* BiSbSeTe2 (space group #10): HSE06+D3(BJ) mean atomic volume 29.6 Å3/atom
* Ca-Mg-Pt-Ga compound CaMgPt2Ga (space group #119): r2SCAN meta-GGA imaginary part of the interband dielectric function at 3 eV 9.7, imaginary part of the interband dielectric function at 5 eV 4.6
* La-Mg-Co compound LaMg4Co (space group #51): r2SCAN meta-GGA mean atomic volume 22.7 Å3/atom
* lithium ytterbium oxide LiYbO2, slab model of the (001) surface, about 7 Å thick: DFT (PBEsol) a 4.358 Å, avg. NN distance rNN 2.182 Å
* sodium magnesium nickel hydride Na2Mg2NiH6 (space group #62): r2SCAN meta-GGA energy separation between the two highest valence bands 0.00 eV
* rubidium gold antimonide Rb3Au3Sb2 (space group #166), temperature: 300, mass of: Rb, mass: 21.0: Boltzmann equation in the hybrid HSE06, with Rb's mass set to 21 average phonon linewidth-to-frequency ratio at 300 K from the HSE06 Boltzmann transport equation with the mass of one element altered 22.71 %
* barium copper chromium oxide BaCuCr2O8 (space group #2): r2SCAN meta-GGA valence band effective density of states Nv at 300 K 2e+20 cm⁻³, energy separation to the next valence band of the same spin 0.86 eV, energy offset to the valence-band maximum of the other spin channel 0.41 eV
* scandium tungsten nitride ScWN3 (space group #11), W antisite on the Sc site: r2SCAN with HSE06 band edges FWHM at 300 K of the luminescence from hole capture by a centre of charge +2 0.35 eV
* MgZn5S4Se2 (space group #156), -2% biaxial strain in the (0001) plane: HSE06 hybrid DFT computed minimum vertical band gap 2.771 eV
* Y3MgRu (space group Fmmm): r2SCAN meta-GGA ΔEf -0.23 eV/atom
* CeMnON (space group #26): r2SCAN meta-GGA unsigned quadrupole coupling constant (QCC) of O 2.34 MHz, highest O NQR frequency 0.672 MHz, principal EFG component Vzz at the N site 1.06 ×10²¹ V/m², EFG asymmetry (N) 0.52, unsigned quadrupole coupling constant (QCC) of N 0.525 MHz, highest N NQR frequency 0.462 MHz
* C14H12CdO8S (space group #13): r2SCAN+rVV10 energy separation between the two highest valence bands 0.00 eV
* lithium potassium mercury telluride LiKHgTe (space group #216): MS-B86bl harmonic mean of the directional hole effective masses 0.455 m0
* KMgVBr6 (space group C2/c): r2SCAN+U+rVV10 energy above hull (E_hull) 27 meV atom⁻¹, ρ 3.56 g/cm^3
* Sn6Te3Se2S (space group #12): r2SCAN+rVV10 mean Bader charge on tin atoms 0.82 e, mean Bader charge on tellurium atoms -0.71 e, mean Bader charge on selenium atoms -0.90 e, mean Bader charge on sulfur atoms -1.03 e
* Ni-Rh-Zn-Sn compound NiRh4Zn2Sn (space group #123): r2SCAN meta-GGA mean atomic volume 13.9 Å3/atom